Calculated properties

Crystal; Space group; System; Functional; Result
CsCl-type AuMg (110); -; AuMg termination above AuMg; r2SCAN; surface energy 0.9 J/m²
CaBa2Te3 (10-11); P-3m1; a half layer of Ca termination above Te, from the bulk band edges; r²SCAN+rVV10; surface electron affinity χ 2.6 eV
ZnAg2Li2F6; C2/m; -; r2SCAN; "electron effective mass at 5° from the normal to the ab plane 0.54 m_e; electron effective mass along the b axis 0.66 m_e; electron effective mass along a direction 5° from [100] 0.71 m_e"
ordered HfRhSb0.5As0.5; Pm; -; r2SCAN; conduction-band effective mass 0.67 m_e